Computed values

HSE run on Br12 Na1 V5 (#1) finished: largest absolute integrated magnetization in any V atomic sphere = 2.59 μB
HSE run on La5Cu5O13 (P4/m) finished: largest absolute integrated magnetization in any Cu atomic sphere = 0.92 μB